Simulation summary

Calculations on C4 Nb3 Zr1 (space group P-3m1) with isotropic Eliashberg theory in PBEsol yield a superconducting critical temperature Tc from the isotropic Eliashberg equations of 15.7 K.